First-principles data

Compound, Symmetry, Functional, Remark, Result, measured
tetragonal Pb₄GeTe₅, I4, r²SCAN+rVV10, -, energy above hull 26 meV/atom; cohesive energy 3.28 eV/atom; density 7.76 g/cm³; formation energy with spin-orbit coupling -0.311 eV/atom, -
trigonal Ra₃SrSn₂O₆, P3̄m1, r2SCAN, -, energy above hull 0.0 meV/atom; cohesive energy 4.89 eV/atom; density 7.21 g/cm³; formation energy with spin-orbit coupling -2.409 eV/atom, -
C22H18Br2N2O8, C2/m, r²SCAN+rVV10, -, energy above hull 214 meV/atom; cohesive energy 5.10 eV/atom; density 1.89 g/cm³, -
triclinic C₁₆H₂₀CuN₁₄, P1̄, r²SCAN+rVV10, -, energy above hull 221 meV/atom; cohesive energy 4.72 eV/atom; density 1.76 g/cm³, -
monoclinic BaSn₂S₃, P2₁/m, r²SCAN+rVV10, -, energy above hull 0.0 meV/atom; cohesive energy 4.27 eV/atom; density 4.84 g/cm³; formation energy with spin-orbit coupling -1.198 eV/atom, "BaSn2S3 (α, orthorhombic): density 4.828 g/cm³ (powder, experimental, below X-ray density)"
tetragonal CrTiVO₆, P4₂nm, r²SCAN+U, -, energy above hull 52 meV/atom; density 4.55 g/cm³, -
hexagonal K₄Au₆S₅, P6̄2c, r²SCAN+rVV10, -, energy above hull 0.0 meV/atom; cohesive energy 3.50 eV/atom; density 6.42 g/cm³; formation energy with spin-orbit coupling -0.692 eV/atom, -
tetragonal Sr₆Al₇O₁₆F, I4̄2d, r2SCAN, -, energy above hull 1 meV/atom; cohesive energy 6.08 eV/atom; density 3.52 g/cm³, -
monoclinic Ca₂MgRhO₆, C2/m, r2SCAN, -, energy above hull 44 meV/atom; cohesive energy 5.01 eV/atom; density 4.42 g/cm³, -
monoclinic Cs₅Ti₂S₆, C2/c, r²SCAN+rVV10, -, energy above hull 3 meV/atom; cohesive energy 4.08 eV/atom; density 3.26 g/cm³, -
triclinic C₃₆H₂₈N₂NiO₂, P1̄, r²SCAN+rVV10, -, energy above hull 166 meV/atom; cohesive energy 5.32 eV/atom; density 1.48 g/cm³, -
triclinic KGdCl₄, P1̄, r²SCAN+rVV10, -, energy above hull 20 meV/atom; cohesive energy 4.33 eV/atom; density 3.43 g/cm³, -
triclinic C₂₈H₂₆Si₂, P1̄, r²SCAN+rVV10, -, energy above hull 190 meV/atom; cohesive energy 5.09 eV/atom; density 1.20 g/cm³, -
SrEu(CN2)Br2, Cm, r2SCAN, -, energy above hull 1 meV/atom; cohesive energy 5.00 eV/atom; density 4.59 g/cm³, -
monoclinic Na₃SiS₃, P2₁/c, r2SCAN, -, energy above hull 0.0 meV/atom; cohesive energy 3.63 eV/atom; density 2.12 g/cm³, -
α-GdB₃O₆, -, r2SCAN, -, energy above hull 2 meV/atom; cohesive energy 6.91 eV/atom; density 4.84 g/cm³, -
C14H19IN2, P-1, r²SCAN+rVV10, -, energy above hull 129 meV/atom; cohesive energy 4.64 eV/atom; density 1.66 g/cm³; formation energy with spin-orbit coupling -0.101 eV/atom, -
monoclinic KTb(CO₃)₂, C2/c, r2SCAN, 4f levels left out, energy above hull 0.0 meV/atom; density 4.03 g/cm³, -
triclinic C₉H₂₅NOPbSi₂, P1̄, r²SCAN+rVV10, -, energy above hull 122 meV/atom; cohesive energy 4.08 eV/atom; density 1.87 g/cm³; formation energy with spin-orbit coupling -0.271 eV/atom, -
monoclinic LiGaTeS, Cc, r2SCAN, -, energy above hull 28 meV/atom; cohesive energy 3.35 eV/atom; density 3.98 g/cm³; formation energy with spin-orbit coupling -0.937 eV/atom, -
monoclinic CaV₂O₆, C2/m, r2SCAN, -, energy above hull 0.0 meV/atom; cohesive energy 5.98 eV/atom; density 3.10 g/cm³, -
BaLa5Cr5TiO18, P3, r²SCAN+U, -, energy above hull 10 meV/atom; density 6.63 g/cm³, -
orthorhombic AuAlS₂, Ibam, r²SCAN+rVV10, -, energy above hull 47 meV/atom; cohesive energy 4.23 eV/atom; density 5.61 g/cm³; formation energy with spin-orbit coupling -0.790 eV/atom, -
orthorhombic RbMnS₂, Fddd, r²SCAN+rVV10, -, energy above hull 61 meV/atom; cohesive energy 3.75 eV/atom; density 3.21 g/cm³, -
hexagonal Sr₂TeS, P6₃/mmc, r²SCAN+rVV10, -, energy above hull 63 meV/atom; cohesive energy 4.57 eV/atom; density 4.34 g/cm³; formation energy with spin-orbit coupling -2.197 eV/atom, -
rhombohedral HgCdF₆, R3̄, r2SCAN, -, energy above hull 89 meV/atom; cohesive energy 2.36 eV/atom; density 5.97 g/cm³; formation energy with spin-orbit coupling -1.526 eV/atom, -
orthorhombic CsCmGeS₄, P2₁2₁2₁, r²SCAN+rVV10, -, energy above hull 0.0 meV/atom; cohesive energy 4.50 eV/atom; density 4.98 g/cm³; net moment 0.00 μB per formula unit; formation energy with spin-orbit coupling -1.449 eV/atom, -
tetragonal KPa₂O₅F, P4/mmm, r2SCAN, -, energy above hull 67 meV/atom; cohesive energy 6.79 eV/atom; density 6.06 g/cm³; formation energy with spin-orbit coupling -3.622 eV/atom, -
rhombohedral YAc(CN₂)₃, R3, r2SCAN, -, energy above hull 58 meV/atom; cohesive energy 6.26 eV/atom; density 3.67 g/cm³; formation energy with spin-orbit coupling -0.873 eV/atom, -
monoclinic RbNaCeO₃, P2₁/m, r2SCAN, -, energy above hull 63 meV/atom; cohesive energy 4.94 eV/atom; density 4.46 g/cm³, -
Ce2SbS5Br, P21/c, r2SCAN, -, energy above hull 7 meV/atom; cohesive energy 4.51 eV/atom; density 4.85 g/cm³; formation energy with spin-orbit coupling -1.553 eV/atom, -
monoclinic CsO₂, C2/m, r2SCAN, -, energy above hull 0.0 meV/atom; cohesive energy 3.08 eV/atom; density 3.88 g/cm³, "CsO2 (tetragonal, I4/mmm): density 3.77 g/cm³ (298 K)"